DFT results

rock-salt CdO by rVV10 → volume of the conventional unit cell (Z = 4) 109.4 Å³
tetragonal YRhP (yttrium rhodium phosphide) [I4$_{1}$md, no. 109] by DFT-PBEsol → conventional cell volume (Z = 4) 216.6 Å³, volume per atom 18.05 Å³
keutschite (Cu$_{2}$AgAsS$_{4}$) by DFT-HSE06 → conventional cell volume 316.3 Å³, number of atoms in the cell 16, volume per atom 19.77 Å³
Ni4GaAlSn2 [Pmmm] by DFT-PBEsol → unit-cell volume 109.0 Å³, number of formula units Z 1